r2SCAN predicts that cubic PtBiAs (#198) has a quadrupole coupling size (As) of 10.3 MHz and a highest NQR line (As) of 5.16 MHz. r2SCAN+U gives cubic BiCu3Co4O12 (#204) a bulk over shear modulus of 1.86, a longitudinal sound speed of 7.43 km/s, a transverse sound speed of 4.16 km/s, a mean sound speed of 4.63 km/s, a Debye temperature of 660 K and a minimum lattice thermal conductivity of 2.0 W/(m K).